First-principles data

LaZn (Pm-3m, No. 221) / PET-OMAD-S (machine-learned potential) / volume of the conventional unit cell (2 atoms): 49.72 Å³ / volume per atom: 24.86 Å³